Zn3Mg3Te5Se (No. 8) was studied in r2SCAN+rVV10, where its mean distance from the Mg site to its 4 nearest neighbours equals 2.770 Å.